## TaN(110) contact to PdSe2 monolayer
r2SCAN+rVV10 with HSE06 band edges results
remark: the sheet didn't stay whole; this method failed a lab check: a barrier's change between two contacts, against spectra
Schottky barrier to the conduction band: 1.411 eV
Schottky barrier to the valence band: 0.834 eV

## NiSeO2 [P1, triclinic], at 600 K
r2SCAN+U results
κL ∥ a (within one 100 nm grain): 1.4 W/m·K
grain-interior phonon thermal conductivity parallel to b at 100 nm grain size: 1.2 W/m·K
κL along c in a single 100 nm grain: 1.7 W/m·K